Calculations on Sn2SiGe3 (Cm) (+1.5% uniaxial strain along [010]) with GFN1-xTB (tight binding) yield an elastic strain energy of 1.190 meV/atom and a stress along the uniaxial loading direction (positive for tension) of 0.873 GPa. With DFT (PBEsol), we obtain for ordered Mg<sub>0.5</sub>Zn<sub>0.5</sub>O (#123) (+1.6% biaxial strain in the (110) plane) an elastic strain energy of 4.014 meV/atom and an average of the two in-plane principal stresses (tension taken as positive) of 4.226 GPa. With DFT (PBE), we obtain for ordered Cd<sub>0.75</sub>Hg<sub>0.25</sub>Te (#6) (+1.5% uniaxial strain along [010]) an elastic strain energy of 0.864 meV/atom and a stress along the uniaxial loading direction (positive for tension) of 0.541 GPa. Calculations on zinc-blende indium monophosphide (-1.5% uniaxial strain along [001]) with Vashishta (force field) yield an elastic strain energy of 1.068 meV/atom and a stress along the uniaxial loading direction (positive for tension) of -0.887 GPa. With SevenNet-0 (machine-learned potential), we obtain for In<sub>3</sub>AsSb<sub>2</sub> (#156) (+1% biaxial strain in the (0001) plane) an elastic strain energy of 1.240 meV/atom and an average of the two in-plane principal stresses (tension taken as positive) of 0.582 GPa. Calculations on delafossite CuRhO2 (R-3m) (+1.6% biaxial strain in the (0001) plane, other dimensions held) with DFT (PBEsol) yield an elastic strain energy of 5.237 meV/atom and an average of the two in-plane principal stresses (tension taken as positive) of 5.070 GPa. Calculations on hexagonal close-packed titanium (-1.6% biaxial strain in the (0001) plane) with GFN1-xTB (tight binding) yield an elastic strain energy of 8.090 meV/atom and an average of the two in-plane principal stresses (tension taken as positive) of -4.629 GPa. Calculations on ZnTe (F-43m) (-1% biaxial strain in the (110) plane) with MACE-MPA-0 (machine-learned potential) yield an elastic strain energy of 1.612 meV/atom and an average of the two in-plane principal stresses (tension taken as positive) of -0.870 GPa. Calculations on O3-NaCoO2 (R-3m) (-0.5% biaxial strain in the (0001) plane) with DFT (PBEsol) yield an elastic strain energy of 0.653 meV/atom and an average of the two in-plane principal stresses (tension taken as positive) of -1.896 GPa. Calculations on ordered Ge<sub>0.75</sub>Si<sub>0.25</sub> (#115) (+1.5% uniaxial strain along [001]) with MS2 yield an elastic strain energy of 1.606 meV/atom and a stress along the uniaxial loading direction (positive for tension) of 1.668 GPa. Calculations on purple plague (AuAl2) (Fm-3m) (+1.6% biaxial strain in the (110) plane, other dimensions held) with EAM (force field) yield an elastic strain energy of 3.336 meV/atom and an average of the two in-plane principal stresses (tension taken as positive) of 1.648 GPa. Calculations on K (elemental potassium) (#229) (+1% uniaxial strain along [110]) with MACE-MPA-0 (machine-learned potential) yield an elastic strain energy of 0.083 meV/atom and a stress along the uniaxial loading direction (positive for tension) of 0.036 GPa. With SevenNet-l3i5 (machine-learned potential), we obtain for RuO2 (P42/mnm) (-0.5% uniaxial strain along [001]) an elastic strain energy of 0.193 meV/atom and a stress along the uniaxial loading direction (positive for tension) of -1.169 GPa. With PET-MAD-S 1.6 (machine-learned potential), we obtain for Cs<sub>2</sub>PNO<sub>6</sub> (#6) (-1% biaxial strain in the (100) plane) (remark: doubtful: it relaxed to a cell whose proportions differ from the given one's by over 8%) an elastic strain energy of 0.127 meV/atom and an average of the two in-plane principal stresses (tension taken as positive) of -0.102 GPa. Calculations on zinc-blende ZnS (-1% uniaxial strain along [111]) with Stillinger-Weber (force field) yield an elastic strain energy of 0.418 meV/atom and a stress along the uniaxial loading direction (positive for tension) of -0.553 GPa. Calculations on high quartz (silicon(IV) oxide) (+0.8% biaxial strain in the (0001) plane) with DFT (PBEsol) yield an elastic strain energy of 0.709 meV/atom and an average of the two in-plane principal stresses (tension taken as positive) of 1.145 GPa.